{"formula": "PrOs4As12", "sg": "Im-3", "xc": "r²SCAN", "C11 [GPa]": 282, "C12 [GPa]": 76.2, "C44 [GPa]": 81.7}
{"formula": "AuPSe4", "sg": "P-1, triclinic", "xc": "r2SCAN+rVV10", "C44 [GPa]": 15.5, "C55 [GPa]": 14.3, "C66 [GPa]": 13.9, "C14 [GPa]": 10.2, "C15 [GPa]": -9.1, "C16 [GPa]": -9.0}
{"formula": "LiBeN2H5F4", "sg": "Pna21", "xc": "r²SCAN", "C44 [GPa]": 20.8, "C55 [GPa]": 13.6, "C66 [GPa]": 20.5}
{"formula": "Pd4Cu2Ag", "sg": "R-3m, rhombohedral", "xc": "r²SCAN", "C11 [GPa]": 239, "C12 [GPa]": 131, "C13 [GPa]": 117, "C33 [GPa]": 263, "C44 [GPa]": 40.3, "C14 [GPa]": 1.5}
{"formula": "YbTaO4", "sg": "C2/c, monoclinic", "xc": "r²SCAN", "C44 [GPa]": 61.8, "C55 [GPa]": 106, "C66 [GPa]": 70.9, "C15 [GPa]": 6.6, "C25 [GPa]": -8.8, "C35 [GPa]": -24.7}
{"formula": "SrCa2SbN", "sg": "P4/mmm, tetragonal", "xc": "r²SCAN", "C11 [GPa]": 123, "C12 [GPa]": 34.1, "C13 [GPa]": 20.5, "C33 [GPa]": 125, "C44 [GPa]": 43.5, "C66 [GPa]": 59.6}
{"formula": "AsP3", "sg": "Cm, monoclinic", "xc": "r2SCAN+rVV10", "C46 [GPa]": -4.4}
{"formula": "Au8In2Bi", "sg": "P-1, triclinic", "xc": "r²SCAN", "C45 [GPa]": 0.8, "C46 [GPa]": -2.0, "C56 [GPa]": 0.1}